Simulation summary

Within r2SCAN, ZnMnSe2 (P3m1, trigonal) is found to have a Curie Weiss temperature of -498 K. Within r²SCAN+rVV10, a CuInSe2 (101)/AgInS2 (101) stack is found to have a work of separation of 1.24 J/m², a shortest distance across of 2.28 Å and an interface dipole of -0.22 eV. Ba2Pd4PtSn3 (P-4m2, tetragonal) was studied in r2SCAN, where its colour CIELAB (L*) equals 78, its colour CIELAB (a*) equals -3, its colour CIELAB (b*) equals 10 and its colour CIELAB (C*) equals 11. Within PBEsol, MgCuInTe3 (Cm) is found to have a calculated band gap of 0.48 eV. Within PBEsol, GeSnPAs (I212121) is found to have a volume of 22.9 Å³/atom. Neutral Sn_Co (9-fold site) in HfCoSn (P-62c, hexagonal) (36 atoms/cell) was studied in HISS, where its density of states within about 0.4 eV of the Fermi level equals 0.316 states/eV per atom. Ag2Ga2Sn (C2/m, monoclinic) was studied in r2SCAN, where its permittivity at 633 nm (ε1) equals -19 and its permittivity at 633 nm (ε2) equals 33. Within r²SCAN+rVV10, Ba2S3 (I4_1md, tetragonal) is found to have an energy above hull of 39 meV/atom, a cohesive energy of 4.69 eV/atom and a density of 4.33 g/cm³. Experiment gives it a density of 4.13 g/cm³ (single crystal, X-ray density, X-ray diffraction). Al_Ge in ZnGeAsP (Cc, monoclinic) (in the growth regime where the defect forms most readily) was studied in r²SCAN with HSE06 band edges, where its formation energy with Fermi level in mid gap equals -0.17 eV. Within r²SCAN+U, FrMnAtO6 (P312, trigonal) is found to have a sizes of spin moments (with spin-orbit coupling, Mn) of 2.58 μB. Within r²SCAN+rVV10 with HSE06 band edges, a WO3 (001)/SnO (001) heterostructure is found to have a valence offset (film less substrate) of -2.00 eV and a conduction offset (film less substrate) of -0.579 eV. Within r2SCAN, MoPt2-type VPt2 (Immm, orthorhombic) is found to have a log moment slope with log volume of 4.57 and a hydrostatic bulk modulus of 238 GPa.